beta-V4As3 was studied in r2SCAN, where its Néel temperature TN equals 673 K, its magnetic ordering temperature in the mean-field approximation equals 1210 K, its asymptotic Curie temperature equals -744 K, its magnon band width equals 757 meV and its maximum magnon velocity equals 61 km/s.
Within r2SCAN, Mo4Mn [#87] is found to have a Néel temperature TN of 695 K, a magnetic ordering temperature in the mean-field approximation of 813 K and a magnon band width of 205 meV.
LiMn3Al2O6(OH)6 [C2/m] was studied in r2SCAN+U+rVV10, where its Néel temperature TN equals 40 K, its magnetic ordering temperature in the mean-field approximation equals 126 K, its asymptotic Curie temperature equals 40 K, its magnon band width equals 28 meV and its maximum magnon velocity equals 1.8 km/s.
Within r2SCAN+U, MnSeO3 [#14] is found to have a Néel temperature TN of 9.1 K, a magnetic ordering temperature in the mean-field approximation of 25 K and an asymptotic Curie temperature of -46 K. When MnSeO3 (orthorhombic, distorted perovskite type, Pnma) is measured, the Néel temperature is 51 K (also weak ferromagnetism below TN) and the Curie-Weiss temperature is -80 K.
V6GaAl5 [#71] was studied in r2SCAN (remark: The state that began with all its spins parallel has lost its moments, and lies 57 meV per spin above this order in r2SCAN, which is far less than parallel spins do in the model. So its spins don't follow the model, and none of these values can be relied on), where its Néel temperature TN equals 1220 K, its magnetic ordering temperature in the mean-field approximation equals 1770 K, its asymptotic Curie temperature equals -1830 K, its magnon band width equals 642 meV and its maximum magnon velocity equals 210 km/s.
CaRh [#63] was studied in r2SCAN, where its Néel temperature TN equals 68 K, its magnetic ordering temperature in the mean-field approximation equals 142 K and its asymptotic Curie temperature equals 116 K.
Within r2SCAN, KMnScTe3 [#63] is found to have a Néel temperature TN of 137 K, a magnetic ordering temperature in the mean-field approximation of 270 K, an asymptotic Curie temperature of -336 K, a magnon band width of 33 meV, a maximum magnon velocity of 21 km/s and a magnon velocity (minimum) of 0.39 km/s.
salesite Cu(IO3)(OH) was studied in r2SCAN+rVV10, where its Néel temperature TN equals 26 K, its magnetic ordering temperature in the mean-field approximation equals 93 K, its asymptotic Curie temperature equals -81 K, its magnon band width equals 51 meV, its maximum magnon velocity equals 24 km/s and its magnon velocity (minimum) equals 3.3 km/s.